Simulation summary

| formula | space group | case | method | remark | WF [eV] |
|---|---|---|---|---|---|
| La₃W₂N₆ (101) | I4/mmm | film thickness 11.7 Å | N12 | - | 2.62 |
| GeSi₆₄ (111) | P4̄3m | outermost layer 16 Si, subsurface Si | r2SCAN | - | 4.98 |
| Ti₂SiAsTe₂ | - | neutral silicon-site vacancy (VSi) in a sheet, 24-atom host supercell | HSE06 | - | 4.62 |
| OsO₂Cl₂ | I4/mmm | two-dimensional structure, 3-layer slab | PBEsol+SOC | doubtful | 6.96 |
| ScZrRuCo (110) | F4̄3m | film thickness 4.5 Å | BEEF-vdW | - | 3.96 |
| Al₈Si (100) | I4/mmm | outermost layer half a plane of Al₂Si, subsurface 3 Al | r2SCAN | - | 4.08 |
| ZrPd₆Au₂ (100) | C2/m | film thickness 16.8 Å | HISS | - | 4.76 |
| GdAg2Si2 | I4/mmm | (112) surface, ending in Si over GdAg2 | r2SCAN | - | 4.29 |
| TaMnIrPt (100) | Pmmm | outermost layer TaPt, subsurface MnIr | r2SCAN | - | 4.71 |
| V2Cr2GaSe8 | Imm2 | (110) surface, 5.0 Å film | r2SCAN | - | 5.38 |
| MnAl4 | - | (110) film, about 9 Å thick ({210} on the underlying cubic axes), with Ga for the outermost Al | optPBE-vdW | - | 4.54 |
| Mg₅LaY₂ (100) | I4/mmm | film thickness 13.2 Å | r2SCAN | - | 3.48 |
| Mn3GeC | I4/mcm | (110) surface, ending in Mn over Mn2C2 | r2SCAN | - | 4.36 |
| Ir₃CuAl₄ (110) | P4/mmm | film thickness 6.3 Å | PBEsol | - | 4.98 |
| Ba₃CaIr₂O₉ (0001) | P3̄m1 | outermost layer Ca, subsurface Ba | r2SCAN | - | 1.86 |
| Ti3Sn | Cmcm | (110) surface, 5.0 Å film | r2SCAN | - | 4.47 |
| Ir₃Si (112) | I4/mcm | - | PBEsol | - | 5.13 |
| perovskite europium manganite (100) | - | - | r2SCAN | - | 4.93 |
| Hf₂Ti₃CN₄ (110) | I4mm | film thickness 8.7 Å | HSE06 | - | 2.45 |
| Mn₄GeP (110) | Pnma | - | r2SCAN | - | 3.80 |
| NiAs-type ScTe | P63/mmc | (10-12) surface | r2SCAN | - | 3.15 |
| Mn₃Cr₂Te₈ (0001) | P3̄m1 | outermost layer half a plane of Cr, subsurface 3 Te | r2SCAN+rVV10 | - | 4.64 |
| Hf₅Si₃N (0001) | P6₃/mcm | outermost layer half a plane of Hf₂N, subsurface Hf₃Si₃ | r2SCAN | - | 3.38 |
| Ba₃Zn₂As₄ (001) | C2/m | outermost layer Ba, subsurface As | r2SCAN+rVV10 | - | 3.10 |
| IrSb₂ (100) | P2₁/c | outermost layer Sb, subsurface Ir | r2SCAN | - | 4.73 |
| Fe₃GaAl₂ (103) | P4/mmm | - | r2SCAN | - | 4.71 |
| hexagonal Mn3Ge | P63/mmc | (0001) surface | r2SCAN | - | 4.20 |
| Mn₃Co₄Ga (100) | I4/mmm | film thickness 4.0 Å | HSEsol | - | 4.18 |
| SnTe₂ (tin ditelluride) | P3̄m1 | (011̄2) facet | r2SCAN+rVV10 | - | 5.08 |
| Zr₅Fe₄Rh (110) | P4/mmm | film thickness 4.5 Å | PBEsol | - | 3.81 |
| ScZrTi₂As₂ (103) | I4mm | outermost layer half a plane of As, subsurface Ti, As and Sc | r2SCAN | - | 3.90 |
| SmNiO3 | Pnma | (010) surface, ending in half a plane of O over Ni | r2SCAN | - | 5.44 |